Compound & Symmetry & Case & Theory & Remark & Result \\
\hline
Ba3 Ge2 Te6 & I4/mmm, tetragonal & - & r2SCAN+rVV10 & - & reflectance (450 nm) 23 %; reflectance (550 nm) 25 %; reflectance (633 nm) 22 %; reflectance (650 nm) 24 % \\
C2 Si2 U3 & I4/mmm, tetragonal & - & mBEEF & doubtful & formation energy -0.1 eV per atom \\
Fe1 Rh4 Zn3 & Pmmm, orthorhombic & - & r2SCAN & - & plasma frequency 4.64 eV; rms Fermi velocity 5.24 ×10⁵ m/s; resistivity times mean free path 13.3 ×10⁻¹⁶ Ω m²; lowest plasma frequency 2.51 eV; highest plasma frequency 5.95 eV; resistivity times mean free path along best axis 7.76 ×10⁻¹⁶ Ω m² \\
a-(Al$_2$O$_3$)$_{0.613}$(CaO)$_{0.21}$(SiO$_2$)$_{0.177}$ & - & - & r2SCAN+rVV10 & a learned potential made the glass & density 2.974 g/cm³; Young's modulus 116.621 GPa; mean coordination of the cations 4.654; mean bond length 1.893 Å; formation energy -3.211 eV/atom \\
Bi2 S1 Se2 & Immm, orthorhombic & - & r2SCAN+rVV10 & - & energy above hull 77 meV/atom; cohesive energy 3.08 eV/atom; density 6.95 g/cm³; formation energy with spin-orbit coupling -0.255 eV/atom \\
K1 Na1 S1 & Pnma, orthorhombic & substitutional Se on the S site (Se$_\text{S}$), 1 out of 8 & r2SCAN & - & computed widest gap near the Fermi level 3.149 eV; computed gap between filled and empty levels 3.149 eV \\
Ba1 Cu1 O6 Se2 & C2/c, monoclinic & - & r2SCAN & - & elastic constant (C44) 33.9 GPa; elastic constant (C55) 16.9 GPa; elastic constant (C66) 12.2 GPa; elastic constant (C15) -9.0 GPa; elastic constant (C25) -12.0 GPa; elastic constant (C35) -15.9 GPa \\
Al1 Bi2 Na3 & Ibam, orthorhombic & - & r2SCAN+rVV10 & - & nearest neighbours (Al–Bi) 2.82 Å; nearest neighbours (Na–Bi) 3.13 Å \\
tetragonal double perovskite Sr2CdWO6 & I4/m & (001) surface, ending in CdWO4 over O, from the bulk band edges & r2SCAN & - & surface ionization energy 6.0 eV \\
PdCo8 & I4/mmm & +2% biaxial strain in the (001) plane & r2SCAN & - & lowest optical phonon at the zone centre (negative if imaginary) 139.9 cm⁻¹ \\
K2PdTeSe & Imm2 & - & r2SCAN+rVV10 & - & electrons per atom (filled shells, K 3p) 6.0; band centre from the valence band top (filled shells, K 3p) -13.97 eV; electrons per atom (filled shells, Pd 4d) 9.2; band centre from the valence band top (filled shells, Pd 4d) -2.25 eV; electrons per atom (filled shells, Te 5s) 1.8; band centre from the valence band top (filled shells, Te 5s) -10.56 eV \\
Ce3 Li3 Se8 U1 & R$\bar{3}$m, rhombohedral & - & r2SCAN+rVV10 & - & energy above hull 48 meV/atom; cohesive energy 4.85 eV/atom; density 5.49 g/cm³ \\
As1 P1 Zn3(1 1 2) surface & I4$_1$/acd, tetragonal & - & r2SCAN+rVV10 & - & surface ionization energy 4.6 eV \\
B3 Be2 O7 Rb1 & Pmn2$_1$, orthorhombic & - & r2SCAN shifted to the HSE06 gap & - & refractive index at long wavelengths 1.55; electronic permittivity 2.39; refractive index at 589 nm 1.56; birefringence at long wavelengths 0.036; birefringence at 589 nm 0.037; Abbe number 82 \\
Ca1 Cu2 O4 & Pbcm, orthorhombic & - & r2SCAN shifted to the HSE06 gap & - & computed onset above band gap 0.07 eV; onset of direct absorption at 10 per μm 2.41 eV; direct absorption at 589 nm 0.00 per μm; efficiency of an ideal solar cell 0.5 μm thick by direct absorption 17.0 % \\
Ba2 Fe1 O4 & P2$_1$/c, monoclinic & for T = 300 K & r2SCAN+U & - & median free path (heat carriers) 11 nm; median speed (heat carriers) 2.0 km/s; median lifetime (heat carriers) 4.4 ps \\
ordered ZnTe$_{0.2}$Se$_{0.8}$ & R3m, rhombohedral & - & r2SCAN & - & electron density of states mass 0.13 m_e; effective density of conduction states at 300 K 1.1e+18 per cm³; distance to the next conduction band 0.89 eV; hole mass 0.67 m_e; hole density of states mass 1.7 m_e; effective density of valence states at 300 K 5.4e+19 per cm³ \\
Hf2Ir2Sn & P4/mbm & 119Sn Mössbauer spectrum & r2SCAN & - & isomer shift against CaSnO3 or SnO2 (Sn) 1.69 mm/s; quadrupole splitting (Sn) -0.36 mm/s; field gradient Vzz (Sn) 4.36 ×10²¹ V/m²; field gradient's asymmetry (Sn) 0.00 \\
Na2 O2 Zn1 & P2$_1$/c, monoclinic & - & r2SCAN & - & shear modulus 32.7 GPa; Young's modulus 84.5 GPa; Poisson ratio 0.29; density 3.68 g/cm³; hydrostatic bulk modulus 67.0 GPa; universal anisotropy index 0.20 \\
Ag2 Y5(1 1 1) surface & C2/c, monoclinic & - & r2SCAN & - & surface energy 1.1 J/m² \\
B1 O3 Sb1 Sr3 & P6$_3$/mmc, hexagonal & substitutional Li on the Sr site (Li$_\text{Sr}$), Wyckoff position 4f (1/3, 2/3, 0.61) & r2SCAN with HSE06 band edges & further charges may be stable & transition level above valence band (0/-1) 1.03 eV; transition level below conduction band (0/-1) 1.90 eV \\
RbTaMoO6 & Imma & - & r2SCAN & - & electrons per atom (filled shells, O 2p) 4.9; band centre from the valence band top (filled shells, O 2p) -2.15 eV \\
Ag1 Ho1 Se2 & I4$_1$md, tetragonal & - & r2SCAN & - & formation energy -1.4 eV per atom \\
Rb3NpF8 & I4/mmm & - & r2SCAN+U & - & energy above hull 0.0 meV/atom; density 4.67 g/cm³ \\